Simulation summary

PtS in P42/mmc by GGA-PBEsol → unit-cell volume 73.22 Å³, number of formula units Z 2
orthorhombic rubidium platinum hydride (RbPtH₂) in Cmcm by PET-MAD-S 1.6 (machine-learned potential) → volume of the unit cell (Z = 4) 328.1 Å³, volume per atom 20.50 Å³
BC8 Si by r²SCAN → volume of the conventional unit cell (16 atoms) 293.3 Å³
orthorhombic molybdenum aluminum gallium antimonide (Mo₃Al₂GaSb₃) in Fmm2 by GGA-PBEsol → cell volume (36 atoms) 607.2 Å³
HfZrSi2O8 in Imm2 by GGA-PBEsol → cell volume V (24 atoms) 245.1 Å³
rhombohedral InGa₆As₃Sb₄ in R3m by GGA-PBEsol → unit cell volume (hexagonal axes, Z = 3) 1129 Å³
triclinic BeCN₂ in P1 by r2SCAN+rVV10 → unit-cell volume 70.64 Å³, number of atoms in the cell 8, volume per atom 8.830 Å³
CrCoGe in P63/mmc by HISS (remark: doubtful: it relaxed to a cell whose proportions differ from the given one's by over 8%) → unit cell volume (6 atoms) 83.59 Å³